DFT results

Al3O4F (space group Cc), at 600 K | r2SCAN | lattice thermal conductivity (k_L): 6.2 W/m·K | monoisotopic lattice thermal conductivity: 6.2 W/m·K | lattice thermal conductivity including grain-boundary scattering (100 nm grains): 5.3 W/m·K | phonon thermal diffusivity D_ph: 1.5 mm²/s | volumetric specific heat at constant volume: 4.11 MJ/(m³ K) | anharmonic phonon line width in % of frequency (heat-capacity-weighted average): 2.5
tetragonal Ca₄SbAsO (space group I4mm), temperature: 300 K | r2SCAN | lattice thermal conductivity (k_L): 3.5 W/m·K | monoisotopic lattice thermal conductivity: 3.5 W/m·K | lattice thermal conductivity including grain-boundary scattering (100 nm grains): 2.4 W/m·K | phonon thermal diffusivity D_ph: 2.2 mm²/s | volumetric specific heat at constant volume: 1.58 MJ/(m³ K) | anharmonic phonon line width in % of frequency (heat-capacity-weighted average): 2.0
Co (space group Fm-3m), at 600 K | r2SCAN (remark: metallic, and in good metals electrons carry most of the heat; by PBEsol, their part is 350 W/(m K) at 300 K; the lattice part leaves out scattering by electrons, so may be too high) | lattice thermal conductivity (k_L): 22 W/m·K | monoisotopic lattice thermal conductivity: 22 W/m·K | lattice thermal conductivity including grain-boundary scattering (100 nm grains): 19 W/m·K | phonon thermal diffusivity D_ph: 5.9 mm²/s | volumetric specific heat at constant volume: 3.74 MJ/(m³ K) | anharmonic phonon line width in % of frequency (heat-capacity-weighted average): 1.4
Dy2Cu(SO4)2(TeO3)2 (space group P-1), at 300 K | r2SCAN | lattice thermal conductivity κ_L in the a direction: 2.7 W/m·K | LTC along the b-axis: 1.9 W/m·K | κ_ph ∥ c: 2.1 W/m·K